Calculated properties

Task: estimate the HISS result for a BaSrCdPBi(110) slab (Cmc2₁, orthorhombic) (13.3 Å thick).
Answer: valence band maximum below the vacuum level 3.03 eV

Task: estimate the r²SCAN+U+rVV10 result for a C₁₄H₂₈CoN₂O₁₂(011) slab (P-1, triclinic) (top layer HO₂, then H, from the bulk band edges).
Answer: valence band maximum below the vacuum level 6.16 eV